First-principles data

1. Zn2GeSiAs4 (space group I-42m): r2SCAN meta-GGA C11 113 GPa, C12 52.7 GPa, C13 52.4 GPa, C33 119 GPa, C44 57.5 GPa, C66 59.6 GPa
2. BaCa8 (space group I4/mmm): r2SCAN meta-GGA C11 31.5 GPa, C12 2.6 GPa, C13 13.5 GPa, C33 21.2 GPa, C44 14.2 GPa, C66 3.7 GPa
3. Yb3Ni6Si2 (space group Im-3m): r2SCAN meta-GGA C11 180 GPa, C12 80.0 GPa, C44 83.3 GPa
4. HoNi2P2 (space group I4/mmm): r2SCAN meta-GGA C11 289 GPa, C12 73.8 GPa, C13 115 GPa, C33 269 GPa, C44 116 GPa, C66 65.6 GPa
5. La3MgPt (space group C2/m): r2SCAN meta-GGA C11 41.2 GPa, C12 20.9 GPa, C13 28.7 GPa, C22 72.4 GPa, C23 32.1 GPa, C33 58.9 GPa
6. K6PaO6 (space group R-3): r2SCAN meta-GGA C15 -4.8 GPa
7. Fe5Ge (space group P-3m1): r2SCAN meta-GGA C11 273 GPa, C12 124 GPa, C13 82.2 GPa, C33 362 GPa, C44 42.7 GPa, C14 -48.0 GPa
8. PbPd(IO3)4 (space group P1): r2SCAN meta-GGA C44 25.4 GPa, C55 14.3 GPa, C66 10.9 GPa, C14 3.0 GPa, C15 3.1 GPa, C16 -0.2 GPa